Simulation summary

Task: estimate the r2SCAN result for copper aluminum sulfide (CuAlS$_{2}$) [Pmn2$_{1}$].
Answer: unit cell volume (Z = 2) 147.9 Å³

Task: estimate the HSE06 result for La$_{2}$Sc$_{2}$Ge$_{2}$N [I4/mmm].
Answer: unit cell volume 308.8 Å³ and number of formula units Z 2

Task: estimate the r2SCAN result for cesium peroxide (CsO) [Immm].
Answer: unit cell volume 211.4 Å³ and number of atoms in the cell 8

Task: estimate the PBEsol result for MgCu$_{2}$SiSeTe$_{3}$ [Cm].
Answer: unit cell volume (Z = 2) 412.0 Å³

Task: estimate the r2SCAN result for iron trihydride (FeH$_{3}$) [Pm$\bar{3}$m].
Answer: unit cell volume (4 atoms) 18.92 Å³

Task: estimate the LDA result for Ba$_{2}$ZrGeO$_{6}$ [Fm$\bar{3}$m].
Answer: unit cell volume (Z = 4) 513.7 Å³ and volume per atom 12.84 Å³

Task: estimate the r2SCAN+rVV10 result for Ca3Ru(CN)4 [R3m].
Answer: unit cell volume (hexagonal axes) 570.6 Å³ and number of atoms in the cell 36

Q: What does r2SCAN+rVV10 give for Mg$_{3}$RhGa$_{2}$ [Immm]?
A: The unit cell volume (Z = 2) is 212.3 Å³.

Task: estimate the r2SCAN+rVV10 result for YAgSnTe$_{3}$ [Cmcm].
Answer: unit cell volume (24 atoms) 699.4 Å³

Task: estimate the LAK result for PbGe$_{3}$ [P3m1].
Answer: unit cell volume (Z = 2) 233.8 Å³ and volume per atom 29.22 Å³

Q: What does r2SCAN give for Ti6RuBi2 [P-62m]?
A: The unit cell volume (9 atoms) is 169.0 Å³.

Q: What does MACE-MPA-0+D3(BJ) (machine-learned potential) give for LaLuAl$_{2}$O$_{6}$ [R32]?
A: The unit cell volume (hexagonal axes) is 312.4 Å³ and the number of atoms in the cell is 30.

Task: estimate the PBEsol result for rutile vanadium dioxide.
Answer: unit cell volume 57.83 Å³, number of formula units Z 2 and volume per atom 9.639 Å³

Q: What does r2SCAN give for Ta2WS6 [P63/mcm]?
A: The unit cell volume (18 atoms) is 357.1 Å³ and the volume per atom is 19.84 Å³.

Task: estimate the rMS-RPBEl result for strontium disulfide (SrS$_{2}$) [I4/mcm].
Answer: unit cell volume 301.6 Å³, number of formula units Z 4 and volume per atom 25.13 Å³

Q: What does r2SCAN+rVV10 give for TlMgIBr$_{2}$ [Pnma]?
A: The unit cell volume (20 atoms) is 605.4 Å³ and the volume per atom is 30.27 Å³.